Computed values

When Na2MgSc2S5 [R3m] is calculated with HSE06, the theoretical band gap is 2.28 eV.

When Al3NAs2 [I-4m2, no. 119] is calculated with PET-OMAD-S (machine-learned potential), the volume is 17.7 Å³/atom.